crystal & space group & case & functional & remark & largest screened d-shell local moment in the paramagnetic phase [μ_B] & instantaneous d-shell moment (maximum over sites) [μ_B] \\
\hline
enargite-type Cu3PS4 & - & palladium at the copper position (site 1 of 2), substituted fraction x = 1/12 & PBEsol+DMFT & doubtful: the run may have ended in a false, metastable or unconverged electronic or spin state & 0.026 & 0.468 \\
tetragonal Sr2LuRuO6 & P4/mmm & - & PBEsol+DMFT & not the ground state & 2.258 & 2.600 \\